First-principles data

crystal  symmetry  method  result
CaPdAs  P6̄m2, hexagonal  SevenNet-l3i5 (machine-learned potential)  unit-cell volume 65.46 Å³; number of formula units Z 1
ScCo2Sn  P4/mmm  r2SCAN+rVV10  unit-cell volume (Z = 1) 59.21 Å³; volume per atom 14.80 Å³
BaLaCuTe₃  P2₁/m, monoclinic  r2SCAN+rVV10  unit-cell volume (Z = 2) 416.3 Å³
V₃Co₂Pt  P4/mmm, tetragonal  HSE06  unit-cell volume (Z = 1) 72.84 Å³
La4SnBi2  I-42d  PBEsol  unit-cell volume 915.6 Å³; number of atoms in the cell 28; volume per atom 32.70 Å³
Cs₂Li₄WO₆  P3̄m1, trigonal  PET-OMat-S (machine-learned potential)  unit-cell volume 180.3 Å³; number of formula units Z 1
Pt₃Rh₂Se₁₀  P3̄m1, trigonal  r2SCAN+rVV10  unit-cell volume 303.8 Å³; number of atoms in the cell 15
Ba₂CaH₆  P3̄m1, trigonal  revTPSS  unit-cell volume 142.9 Å³; number of formula units Z 1
Ti₂Pt  C2/m, monoclinic  PBEsol  unit-cell volume (6 atoms) 93.01 Å³
Bi₃Mn₂Sb₃O₁₄  R3̄m, rhombohedral  r2SCAN+U  unit-cell volume (hexagonal axes, 66 atoms) 860.6 Å³
Pb₃Si₂GeC₆  P31m, trigonal  r2SCAN  unit-cell volume (Z = 1) 172.5 Å³; volume per atom 14.38 Å³
AuIn₁₅As₁₆  I4̄3m, cubic  r2SCAN+rVV10  unit-cell volume 1784 Å³; number of atoms in the cell 64
C₉H₈ClN₉O₆  P1̄, triclinic  r2SCAN+rVV10  unit-cell volume 687.7 Å³; number of formula units Z 2
Rh5Ni  P-6m2  TPSS  unit-cell volume 79.99 Å³; number of formula units Z 1
Ca3ZnV2O8  R-3m  PBEsol  unit-cell volume (hexagonal axes, 42 atoms) 520.6 Å³
Sr₂HfSnO₆  C2/m, monoclinic  LDA  unit-cell volume 261.3 Å³; number of formula units Z 2
yttrium scandate (YScO₃)  Pnma, orthorhombic  PBE0  unit-cell volume (Z = 4) 243.8 Å³
RhAl3  P-6m2  PET-OMat-S (machine-learned potential)  unit-cell volume 62.15 Å³; number of formula units Z 1
GaBNP  P3m1, trigonal  PBEsol  unit-cell volume 46.80 Å³; number of formula units Z 1; volume per atom 11.70 Å³
Co2Fe5Pd3  P2/m  r2SCAN  unit-cell volume 129.4 Å³; number of atoms in the cell 10; volume per atom 12.94 Å³
TiPtHg  P4/nmm  HSE12s  unit-cell volume 106.8 Å³; number of atoms in the cell 6; volume per atom 17.79 Å³
NaLaZr2O6  R3  MACE-MPA-0 (machine-learned potential)  unit-cell volume (hexagonal axes) 421.1 Å³; number of formula units Z 3
Rb2TiCl5  P4/mmm  r2SCAN  unit-cell volume (Z = 1) 248.0 Å³; volume per atom 31.00 Å³
InAl₄As₄Sb  R3m, rhombohedral  r2SCANh  unit-cell volume (hexagonal axes) 751.1 Å³; number of atoms in the cell 30
Sm₂Mo₂C₃  C2/m, monoclinic  PET-OMat-S (machine-learned potential)  unit-cell volume 219.2 Å³; number of atoms in the cell 14
CdI2-type hafnium diselenide  -  PET-MAD-S 1.6+D3(BJ) (machine-learned potential)  unit-cell volume 75.33 Å³; number of atoms in the cell 3; volume per atom 25.11 Å³
Ge3SnSi2N8  Pm  PBE  unit-cell volume 177.8 Å³; number of formula units Z 1
Co₃Cu₃Sn₂  Pmm2, orthorhombic  PBEsol  unit-cell volume (Z = 1) 103.5 Å³
Sc3SiC  Pm-3m  r2SCAN  unit-cell volume 86.25 Å³; number of atoms in the cell 5; volume per atom 17.25 Å³
Ba2LuScH2O4  P3121  r2SCAN  unit-cell volume (30 atoms) 447.6 Å³
LiPdAlF₆  P3̄1c, trigonal  r2SCAN  unit-cell volume 195.7 Å³; number of atoms in the cell 18; volume per atom 10.87 Å³
Ba2Zn3CdO6  C2  PBEsol  unit-cell volume 330.6 Å³; number of formula units Z 2; volume per atom 13.78 Å³